DFT results

| Compound | Symmetry | Theory | Effective mass of electrons [m0] |
|---|---|---|---|
| CaPbMo2O8 | #82 | DFT (r2SCAN) | 2.14 |
| Y2ScAlN4 | Pmm2 | DFT (r2SCAN) | 0.30 |
| CaMnPH | #129 | DFT (r2SCAN) | 1.50 |
| MgAl2Si6O16 | #1 | DFT (r2SCAN) | 0.54 |